Computed values

When Ge₂MnSe₄ (space group C2/m) is calculated with r²SCAN+rVV10, the exfoliation energy is 16.6 meV/Å² and the exfoliation energy E_exf (dispersion term omitted) is 3.01 meV/Å². When F₆GaRh (space group C2/m) is calculated with r²SCAN+rVV10, the exfoliation energy is 19.3 meV/Å², the exfoliation energy E_exf is 56 meV/atom, the single-layer ionization energy (IE) is 7.87 eV and the electron affinity E_EA of the free-standing monolayer is 5.60 eV. When ZrTaS4 (space group P2/m) is calculated with r²SCAN+rVV10, the exfoliation energy is 21.4 meV/Å², the exfoliation energy E_exf is 76 meV/atom, the monolayer density of states at the Fermi level is 0.35 per eV per atom, the monolayer work function is 5.31 eV and the layer thickness z_max − z_min from atomic coordinates is 3.00 Å. We ran r²SCAN+U+rVV10 on Ag₂Br₄Co (space group I4̄2m) and found that its exfoliation energy is 17.0 meV/Å², its exfoliation energy E_exf is 115 meV/atom, its single-layer ionization energy (IE) is 6.66 eV and its electron affinity E_EA of the free-standing monolayer is 4.00 eV. We ran r²SCAN+D4 on P₄Si₂Ta (space group R3m) and found that its exfoliation energy is 17.8 meV/Å². When AlScTe₃ (space group Ama2) is calculated with r²SCAN+rVV10, the exfoliation energy is 9.9 meV/Å², the exfoliation energy E_exf is 28 meV/atom, the exfoliation energy relative to a lower-energy bulk stacking is 15.6 meV/Å² and the single-layer ionization energy (IE) is 5.42 eV. When Bi2NiF8 (space group C2/m) is calculated with r²SCAN+U+rVV10, the exfoliation energy is 23.4 meV/Å², the exfoliation energy E_exf is 74 meV/atom and the single-layer ionization energy (IE) is 8.62 eV. We ran r²SCAN+rVV10 on CaF₁₂Sb₂ (space group C2) and found that its exfoliation energy is 13.7 meV/Å², its exfoliation energy E_exf is 20 meV/atom and its single-layer ionization energy (IE) is 11.21 eV.